DFT results

Ba2LaAl2As4 [C2/m] was studied in r²SCAN+rVV10, where its Ba 5p PDOS per atom integrated over occupied states equals 6.0, its occupied Ba 5p band centre relative to EF equals -14.76 eV, its La 5d PDOS per atom integrated over occupied states equals 2.1, its La 4f PDOS per atom integrated over occupied states equals 0.2, its occupied La 4f band centre relative to EF equals -2.43 eV and its Al 3p PDOS per atom integrated over occupied states equals 1.8.
SnCuKTe₃ [P2₁/m] was studied in r²SCAN+rVV10, where its K 3p PDOS per atom integrated over occupied states equals 6.0, its occupied K 3p band centre relative to EF equals -14.47 eV, its Cu 3d PDOS per atom integrated over occupied states equals 9.8, its occupied Cu 3d band centre relative to EF equals -2.50 eV, its Sn 5s PDOS per atom integrated over occupied states equals 1.5 and its occupied Sn 5s band centre relative to EF equals -7.61 eV.